First-principles data

formula, symmetry, functional, conventional cell volume (hexagonal axes) [Å³], number of atoms in the cell
Pt3CuRuTa, "R3m, #160", MACE-MPA-0 (machine-learned potential), 277.9, 18